DFT results

## Ga₃NP₂ in P6₃mc
PBEsol results
lowest optical phonon at the zone centre (negative if imaginary): 48.53 cm⁻¹

## alpha-alumina in R3̄c, pair made of Hf replacing Al and Si replacing Al
HSE06 results
binding energy (positive if they attract) (Hf_Al(+1) + Si_Al(+1) → Hf_Al–Si_Al(+2)): -0.36 eV
binding energy (positive if they attract) (Hf_Al(+1) + Si_Al(-1) → Hf_Al–Si_Al(0)): 2.80 eV
binding energy (positive if they attract) (Hf_Al(-1) + Si_Al(-1) → Hf_Al–Si_Al(-2)): 2.25 eV

## BaO₆OsSb in P312
HSE06+BSE results
binding energy of the lowest direct exciton: 0.940 eV

## Rh₃V in R3̄m
PBEsol results
density of states within about 0.4 eV of the Fermi level: 0.743 states/eV per atom

## Ta2PtSe6 in Cc
r2SCAN+rVV10 results
volume: 23 Å³/atom

## CdNRhSr₂ in P4/mmm, on the lattice of Sr2RhZnN
HSE06 results
calculated band gap: 0.0 eV

## Pd₂S₄Tl₂U in C2/m
r2SCAN results
resistivity times mean free path along worst axis: 351 ×10⁻¹⁶ Ω m²

## KHg2InSe4 in I222
r2SCAN+rVV10 results
energy above hull: 18 meV/atom
cohesive energy: 2.65 eV/atom
density: 6.01 g/cm³
formation energy with spin-orbit coupling: -0.669 eV/atom

## Cu₂DySi₂ in I4/mmm
PBEsol results
density of states within about 0.2 eV of the Fermi level: 1.611 states/eV per atom
spin polarisation near the Fermi level: -83.60 %
largest spin moment on one atom: 4.652 μB
measured: ordered moment = 8.3 μB (for Dy)

## Ba₂CoN₂ in I4/mmm, (001) slab, 6.3 Å film
r2SCAN results
remark: doubtful
surface energy: 0.6 J/m2

## Co₂Mo in Cmcm, at 10 GPa
r2SCAN results
lowest optical phonon at the zone centre (negative if imaginary): 130.0 cm⁻¹

## PdSnS in P213, (210) surface
r2SCAN results
surface energy: 0.9 J/m2